Calculations on rhombohedral HgPbSeTe [R3m, no. 160] with GGA-PBEsol yield a unit cell volume (hexagonal axes, Z = 3) of 431.5 Å³. With MACE-MPA-0 (machine-learned potential), we obtain for MgTa2O6 [C2/m] a unit-cell volume (Z = 2) of 230.0 Å³. With GFN1-xTB (tight binding), we obtain for orthorhombic In$_6$PAs$_5$ [C222, no. 21] a conventional cell volume of 667.6 Å³, a number of atoms in the cell of 24 and a volume per atom of 27.82 Å³. Calculations on alpha-dilithium oxide with r²SCAN+rVV10 yield a unit cell volume of 94.92 Å³, a number of formula units Z of 4 and a volume per atom of 7.910 Å³. Calculations on hexagonal ZrSiC$_2$ [P6$_3$mc, no. 186] with PET-MAD-S 1.6 (machine-learned potential) yield a volume of the conventional unit cell of 107.6 Å³ and a number of atoms in the cell of 8. With DFT-LDA, we obtain for tetragonal TlCu$_2$Se$_2$ [I4/mmm, no. 139] a conventional cell volume of 193.5 Å³ and a number of formula units Z of 2. With r²SCAN, we obtain for Ta2W3Mo2 [R-3m] a unit cell volume (hexagonal axes) of 342.2 Å³ and a number of atoms in the cell of 21. With GGA-PBEsol, we obtain for Ti2InC [R3m] a unit cell volume (hexagonal axes, Z = 3) of 176.2 Å³ and a volume per atom of 14.69 Å³. Calculations on SrCrTeO6 [C2] with r²SCAN+U+rVV10 yield a unit cell volume of 241.7 Å³ and a number of atoms in the cell of 18. With r²SCAN+U, we obtain for monoclinic cerous phosphate a unit cell volume of 302.9 Å³ and a number of formula units Z of 4. Calculations on orthorhombic Cu$_2$Al$_4$AsPSe$_4$ [C222, no. 21] with BEEF-vdW yield a cell volume V of 540.7 Å³ and a number of formula units Z of 2. Calculations on monoclinic Eu$_2$(SO$_4$)$_3$ [C2, no. 5] with r²SCAN yield a volume of the unit cell of 618.8 Å³ and a number of atoms in the cell of 34. With AM05, we obtain for cubic calcium boride [Pm$\bar{3}$m, no. 221] a unit-cell volume of 70.12 Å³ and a number of formula units Z of 1. Calculations on cubic Pd$_3$HgH [Pm$\bar{3}$m, no. 221] with r²SCAN+rVV10 yield a conventional cell volume (Z = 1) of 65.80 Å³. Calculations on ZrCrIr6 [P4/mmm] with HSE (remark: doubtful) yield a volume of the unit cell (Z = 1) of 116.7 Å³ and a volume per atom of 14.58 Å³. With MACE-MPA-0 (machine-learned potential), we obtain for monoclinic Ti$_5$Pd$_3$Si$_8$ [Pm, no. 6] a cell volume of 235.7 Å³ and a number of atoms in the cell of 16.